When Ti2NpBa3O9 (P-3m1, No. 164) is calculated with r2SCAN shifted to the HSE06 gap, the refractive index at long wavelengths is 2.24, the electronic permittivity is 5.02, the refractive index at 589 nm is 2.41, the birefringence at long wavelengths is 0.022, the birefringence at 589 nm is 0.057 and the onset of direct absorption at 1 per μm is 2.50 eV. We ran r2SCAN shifted to the HSE06 gap on AgYS2 (Pnma, No. 62) and found that its refractive index at long wavelengths is 2.72, its electronic permittivity is 7.42, its refractive index at 589 nm is 3.04, its birefringence at long wavelengths is 0.148, its birefringence at 589 nm is 0.265 and its onset of direct absorption at 1 per μm is 2.21 eV. When Ca2Te2O7 (Cm, No. 8) is calculated with r2SCAN shifted to the HSE06 gap, the refractive index at long wavelengths is 1.91, the electronic permittivity is 3.66, the refractive index at 589 nm is 1.96, the birefringence at long wavelengths is 0.133, the birefringence at 589 nm is 0.154 and the Abbe number is 28. When Pt3MnO8 (R-3m, No. 166) is calculated with r2SCAN+rVV10 shifted to the HSE06 gap, the refractive index at long wavelengths is 2.64, the electronic permittivity is 6.95, the refractive index at 589 nm is 2.83, the birefringence at long wavelengths is 0.654, the birefringence at 589 nm is 0.779 and the onset of direct absorption at 1 per μm is 2.71 eV. We ran r2SCAN shifted to the HSE06 gap on RhCa2Na3O6 (C2/m, No. 12) and found that its refractive index at long wavelengths is 2.27, its electronic permittivity is 5.15, its birefringence at long wavelengths is 0.272, its birefringence at 589 nm is 1.976 and its onset of direct absorption at 1 per μm is 1.80 eV. We ran r2SCAN shifted to the HSE06 gap on ordered inverse spinel SnMg2O4 (P4122, No. 91) and found that its refractive index at long wavelengths is 1.77, its electronic permittivity is 3.13, its refractive index at 589 nm is 1.79, its birefringence at long wavelengths is 0.004, its birefringence at 589 nm is 0.005 and its Abbe number is 44. When AgY2F7 (R-3m, No. 166) is calculated with r2SCAN shifted to the HSE06 gap, the refractive index at long wavelengths is 1.53, the electronic permittivity is 2.35, the refractive index at 589 nm is 1.54, the birefringence at long wavelengths is 0.023, the birefringence at 589 nm is 0.024 and the Abbe number is 78. In experiments on MgS (Fm-3m), the refractive index is 2.271 (at 589 nm, 298 K). In experiments on MgS (rock-salt, Fm-3m), the electronic permittivity is 5.11. We ran r2SCAN shifted to the HSE06 gap on wurtzite MgS (P63mc) and found that its refractive index at long wavelengths is 1.97, its electronic permittivity is 3.87, its refractive index at 589 nm is 2.02, its birefringence at long wavelengths is 0.014, its birefringence at 589 nm is 0.017 and its Abbe number is 25. When ThInCsCl6 (P-31c, No. 163) is calculated with r2SCAN+rVV10 shifted to the HSE06 gap, the refractive index at long wavelengths is 1.70, the electronic permittivity is 2.91, the refractive index at 589 nm is 1.74, the birefringence at long wavelengths is 0.051, the birefringence at 589 nm is 0.058 and the Abbe number is 29. We ran r2SCAN+rVV10 shifted to the HSE06 gap on C30H40S8 (P-1) and found that its refractive index at long wavelengths is 1.95, its electronic permittivity is 3.79, its refractive index at 589 nm is 2.39, its birefringence at long wavelengths is 0.607, its birefringence at 589 nm is 1.542 and its onset of direct absorption at 1 per μm is 2.30 eV. We ran r2SCAN shifted to the HSE06 gap on HfMg2S4 (P4122, No. 91) and found that its refractive index at long wavelengths is 2.35, its electronic permittivity is 5.53, its refractive index at 589 nm is 2.49, its birefringence at long wavelengths is 0.004, its birefringence at 589 nm is 0.002 and its onset of direct absorption at 1 per μm is 3.20 eV. We ran r2SCAN shifted to the HSE06 gap with spin–orbit coupling on MgI2 (R-3m, No. 166) and found that its refractive index at long wavelengths is 2.05, its electronic permittivity is 4.19, its refractive index at 589 nm is 2.11, its birefringence at long wavelengths is 0.038, its birefringence at 589 nm is 0.045 and its Abbe number is 24. When CoMgGe2O6 (P21/c, No. 14) is calculated with r2SCAN+U shifted to the HSE06 gap, the refractive index at long wavelengths is 1.82, the electronic permittivity is 3.30, the refractive index at 589 nm is 1.85, the birefringence at long wavelengths is 0.025, the birefringence at 589 nm is 0.026 and the Abbe number is 37. When C5H12ClN (P21/c, No. 14) is calculated with r2SCAN+rVV10 shifted to the HSE06 gap, the refractive index at long wavelengths is 1.64, the electronic permittivity is 2.69, the refractive index at 589 nm is 1.67, the birefringence at long wavelengths is 0.094, the birefringence at 589 nm is 0.121 and the Abbe number is 31. When GaIn3F6 (Fm-3m, No. 225) is calculated with r2SCAN shifted to the HSE06 gap, the refractive index at long wavelengths is 1.99, the electronic permittivity is 3.97, the refractive index at 589 nm is 2.13, the Abbe number is 8.1, the onset of direct absorption at 1 per μm is 2.93 eV and the calculated onset above band gap is 0.00 eV. When PuCa2Na3O6 (C2/m, No. 12) is calculated with r2SCAN shifted to the HSE06 gap, the refractive index at long wavelengths is 1.82, the electronic permittivity is 3.32, the refractive index at 589 nm is 1.86, the birefringence at long wavelengths is 0.076, the birefringence at 589 nm is 0.083 and the Abbe number is 33. When In4BiLiS8 (R3m, No. 160) is calculated with r2SCAN shifted to the HSE06 gap, the refractive index at long wavelengths is 2.61, the electronic permittivity is 6.82, the refractive index at 589 nm is 2.89, the birefringence at long wavelengths is 0.046, the birefringence at 589 nm is 0.106 and the onset of direct absorption at 1 per μm is 2.00 eV. We ran r2SCAN+rVV10 shifted to the HSE06 gap on Cs6H3Br2Cl (C2/m, No. 12) and found that its refractive index at long wavelengths is 1.65, its electronic permittivity is 2.71, its refractive index at 589 nm is 1.68, its birefringence at long wavelengths is 0.008, its birefringence at 589 nm is 0.010 and its Abbe number is 27. We ran r2SCAN shifted to the HSE06 gap on Sr2NH (Fd-3m, No. 227) and found that its refractive index at long wavelengths is 2.21, its electronic permittivity is 4.89, its refractive index at 589 nm is 2.40, its onset of direct absorption at 1 per μm is 2.61 eV, its calculated onset above band gap is 0.10 eV and its onset of direct absorption at 10 per μm is 3.17 eV. When Cr2VMoO6 (R3) is calculated with r2SCAN+U shifted to the HSE06 gap, the refractive index at long wavelengths is 2.35, the electronic permittivity is 5.53, the refractive index at 589 nm is 2.49, the birefringence at long wavelengths is 0.014, the birefringence at 589 nm is 0.008 and the onset of direct absorption at 1 per μm is 2.37 eV. When AcBrCl2 (Pm, No. 6) is calculated with r2SCAN+rVV10 shifted to the HSE06 gap, the refractive index at long wavelengths is 1.88, the electronic permittivity is 3.55, the refractive index at 589 nm is 1.92, the birefringence at long wavelengths is 0.031, the birefringence at 589 nm is 0.033 and the Abbe number is 39. When Ir3Si7 (Im-3m, No. 229) is calculated with r2SCAN shifted to the HSE06 gap, the refractive index at long wavelengths is 4.31, the electronic permittivity is 18.5, the refractive index at 589 nm is 4.62, the onset of direct absorption at 1 per μm is 1.00 eV, the calculated onset above band gap is 0.22 eV and the onset of direct absorption at 10 per μm is 1.68 eV. When SrB2S4 (Cc, No. 9) is calculated with r2SCAN shifted to the HSE06 gap, the refractive index at long wavelengths is 2.19, the electronic permittivity is 4.80, the refractive index at 589 nm is 2.27, the birefringence at long wavelengths is 0.101, the birefringence at 589 nm is 0.111 and the Abbe number is 20. When Er2SiO4Se (Pbcm, No. 57) is calculated with r2SCAN shifted to the HSE06 gap, the refractive index at long wavelengths is 2.16, the electronic permittivity is 4.68, the refractive index at 589 nm is 2.24, the birefringence at long wavelengths is 0.037, the birefringence at 589 nm is 0.042 and the Abbe number is 21. When PuLaLi2Se4 (P2/m, No. 10) is calculated with r2SCAN+rVV10 shifted to the HSE06 gap, the refractive index at long wavelengths is 2.45, the electronic permittivity is 6.02, the refractive index at 589 nm is 2.70, the birefringence at long wavelengths is 0.181 and the onset of direct absorption at 1 per μm is 2.26 eV. When ZnCuKS2 (Cmme, No. 67) is calculated with r2SCAN shifted to the HSE06 gap, the refractive index at long wavelengths is 2.16, the electronic permittivity is 4.65, the refractive index at 589 nm is 2.25, the birefringence at long wavelengths is 0.096, the birefringence at 589 nm is 0.129 and the Abbe number is 17. We ran r2SCAN+rVV10 shifted to the HSE06 gap on CdSr2AsP (Cmc21, No. 36) and found that its refractive index at long wavelengths is 2.90, its electronic permittivity is 8.43, its refractive index at 589 nm is 3.43, its birefringence at long wavelengths is 0.056, its birefringence at 589 nm is 0.108 and its onset of direct absorption at 1 per μm is 1.66 eV. We ran r2SCAN+rVV10 shifted to the HSE06 gap on AgKCsBr3 (P21/m, No. 11) and found that its refractive index at long wavelengths is 1.72, its electronic permittivity is 2.95, its refractive index at 589 nm is 1.75, its birefringence at long wavelengths is 0.017, its birefringence at 589 nm is 0.020 and its Abbe number is 28. We ran r2SCAN shifted to the HSE06 gap with spin–orbit coupling on MgPbAg2Cl6 (R3, No. 146) and found that its refractive index at long wavelengths is 1.94, its electronic permittivity is 3.76, its refractive index at 589 nm is 1.99, its birefringence at long wavelengths is 0.029, its birefringence at 589 nm is 0.033 and its Abbe number is 24. We ran r2SCAN shifted to the HSE06 gap on SnRb2Te3O12 (R-3m, No. 166) and found that its refractive index at long wavelengths is 1.82, its electronic permittivity is 3.29, its refractive index at 589 nm is 1.85, its birefringence at long wavelengths is 0.021, its birefringence at 589 nm is 0.022 and its Abbe number is 29. When VAgOF4 (P21/c, No. 14) is calculated with r2SCAN shifted to the HSE06 gap, the refractive index at long wavelengths is 1.90, the electronic permittivity is 3.61, the refractive index at 589 nm is 1.98, the birefringence at long wavelengths is 0.108, the birefringence at 589 nm is 0.122 and the Abbe number is 14.